Calculated properties

Q: What does r²SCAN+rVV10 give for monoclinic CsK2TlBr4 (P2/m)?
A: The hole effective mass at 2° from the c* axis is 1.4 m₀, the m_h* along b is 4.9 m₀ and the valence-band hole effective mass at an angle of 2° to a is 9.0 m₀.

Task: estimate the r²SCAN+rVV10 result for Tl3Bi2ScS6 (C2/m).
Answer: m_h* (⊥ ab plane) 0.41 m₀, hole effective mass along a 0.91 m₀ and m_h* along b 0.95 m₀

Task: estimate the DFT-r2SCAN result for monoclinic Bi3InMo2O12 (C2/c).
Answer: m_h* (⊥ ab plane) 1.9 m₀, hole effective mass along a 4.2 m₀ and m_h* along b 10 m₀

Task: estimate the DFT-r2SCAN result for LaPdSbO6 (P312).
Answer: hole effective mass m_h* in the (001) plane 6.4 m₀ and c-axis hole effective mass 2.7 m₀

Q: What does r²SCAN+rVV10 give for monoclinic SrCa2I6 (C2/m)?
A: The m_h* at 19° from [10−1] is 0.48 m₀, the m_h* along b is 1.9 m₀ and the m_h* at 22° from [101] is 2.0 m₀.

Task: estimate the r²SCAN+rVV10 result for rhombohedral HgGe2S2 (R-3m).
Answer: hole effective mass m_h* in the (001) plane 0.54 m₀ and c-axis hole effective mass 0.43 m₀

Task: estimate the r²SCAN+rVV10 result for tetragonal CoIn2Te4 (I-42m).
Answer: hole effective mass m_h* in the (001) plane 1.2 m₀ and c-axis hole effective mass 0.80 m₀

Q: What does r²SCAN+rVV10 give for tetragonal Cs3Eu2I2Br5 (I4/mmm)?
A: The hole effective mass m_h* in the (001) plane is 15 m₀.

Task: estimate the DFT-r2SCAN result for rhombohedral CsMgAsO4 (R-3).
Answer: hole effective mass m_h* in the (001) plane 8.4 m₀ and c-axis hole effective mass 19 m₀

Task: estimate the DFT-r2SCAN result for orthorhombic LiScTiO4 (Imma).
Answer: hole effective mass along a 1.2 m₀, c-axis hole effective mass 3.0 m₀ and m_h* along b 6.3 m₀

Q: What does r²SCAN+rVV10 give for monoclinic C8H7NO6 (P21/m)?
A: The m_h* along b is 33 m₀ and the m_h* at 18° from [10−1] is 40 m₀.

Q: What does r²SCAN+rVV10 give for C4H6N7NaO2 (P21/c)?
A: The m_h* along b is 2.0 m₀.